First-principles data

- SrIrGe in P6̄m2: r2SCAN worst-axis resistivity scaling figure of merit ρ_0 × λ 39.1 ×10⁻¹⁶ Ω m²
- CaPd2Sn2 in C2/m: r2SCAN worst-axis resistivity scaling figure of merit ρ_0 × λ 21.6 ×10⁻¹⁶ Ω m²
- Ba₃CuFe₂O₉ in C2/m: r2SCAN+U worst-axis resistivity scaling figure of merit ρ_0 × λ 76.9 ×10⁻¹⁶ Ω m², transport spin polarisation 53 %
- TiFe₂Pt₃ in Pmmm: r2SCAN worst-axis resistivity scaling figure of merit ρ_0 × λ 23.3 ×10⁻¹⁶ Ω m², transport spin polarisation 16 %
- SrFeCoP₂ in I4̄m2: r2SCAN worst-axis resistivity scaling figure of merit ρ_0 × λ 46.4 ×10⁻¹⁶ Ω m²
- LaPt₄CuGa₂ in R3̄m: r2SCAN worst-axis resistivity scaling figure of merit ρ_0 × λ 33.5 ×10⁻¹⁶ Ω m²
- Ni₅Pt₇ in C2: r2SCAN worst-axis resistivity scaling figure of merit ρ_0 × λ 11.8 ×10⁻¹⁶ Ω m², transport spin polarisation 41 %
- Eu₂CdAs₂ in Cmc2₁: r2SCAN+rVV10 worst-axis resistivity scaling figure of merit ρ_0 × λ 815 ×10⁻¹⁶ Ω m², transport spin polarisation 100 %
- Sr₂GaGeTe₅ in Cmc2₁: r2SCAN+rVV10 worst-axis resistivity scaling figure of merit ρ_0 × λ 443 ×10⁻¹⁶ Ω m²
- La₅Sn₂Ge₂ in Cmce: r2SCAN worst-axis resistivity scaling figure of merit ρ_0 × λ 238 ×10⁻¹⁶ Ω m², transport spin polarisation -10 %
- Sc₆Ni₂Sb in Immm: r2SCAN worst-axis resistivity scaling figure of merit ρ_0 × λ 48.1 ×10⁻¹⁶ Ω m², transport spin polarisation 23 %
- CaY3Sb4 in P2/c: r2SCAN+rVV10 worst-axis resistivity scaling figure of merit ρ_0 × λ 51.6 ×10⁻¹⁶ Ω m²